With r2SCAN+rVV10, we obtain for monoclinic Bi2PdHfO6 (P2_1/c) a unit-cell volume of 1118 Å³ and a number of formula units Z of 8.
With optPBE-vdW, we obtain for tetragonal FeCo2Sn (P4/mmm) a unit-cell volume of 54.42 Å³, a number of formula units Z of 1 and a volume per atom of 13.61 Å³.
Calculations on monoclinic AgInS2 (silver indium sulfide) (C2/m) with DFT-LDA yield a unit-cell volume of 149.9 Å³, a number of atoms in the cell of 8 and a volume per atom of 18.74 Å³.
With PET-MAD-S 1.6 (machine-learned potential), we obtain for hexagonal Hf2VB6 (P6/mmm) a unit-cell volume (Z = 1) of 83.43 Å³ and a volume per atom of 9.270 Å³.
Calculations on Ti2CAl MAX phase with r2SCAN meta-GGA yield a unit-cell volume (8 atoms) of 110.8 Å³ and a volume per atom of 13.86 Å³.
With r2SCAN meta-GGA, we obtain for tetragonal CmScRh2 (P4/mmm) a unit-cell volume of 74.32 Å³ and a number of atoms in the cell of 4.
With DFT (PBEsol), we obtain for tetragonal Nb2CoOsSn2 (I-42d) a unit-cell volume (Z = 4) of 444.2 Å³.
With HSE06 hybrid DFT, we obtain for tetragonal MgTa2Ti (P4/mmm) a unit-cell volume of 73.86 Å³ and a number of atoms in the cell of 4.
With DFT-LDA, we obtain for monoclinic TiW4 (C2/m) a unit-cell volume (10 atoms) of 153.4 Å³.
With PET-MAD-S 1.6+D3(BJ) (machine-learned potential), we obtain for monoclinic In2Ga2Se3Te (Pm) a unit-cell volume of 226.6 Å³, a number of formula units Z of 1 and a volume per atom of 28.33 Å³.
With DFT (PBEsol), we obtain for trigonal Pt4Cu3AgAs8 (P-3m1) a unit-cell volume (Z = 1) of 277.2 Å³ and a volume per atom of 17.32 Å³.
With r2SCAN meta-GGA, we obtain for K2O2 (Cmce) a unit-cell volume of 300.6 Å³ and a number of atoms in the cell of 16.